Formula; Space group; Theory; Remark; Net magnetic moment per formula unit [μB]
Bi2 Mo1 O6; P4̄2₁m, no. 113; r2SCAN+rVV10; -; 0.00
Ba1 La1 O6 V2; P4/nmm, no. 129; HSE06; the magnetic order is undecided; 0.00
Al3 Co1 Ni3; Imm2, no. 44; rMS-RPBEl; another spin order may be lower; 1.43
Ge1 Nb6 Pt1; Pm3̄, no. 200; r2SCAN; -; 1.42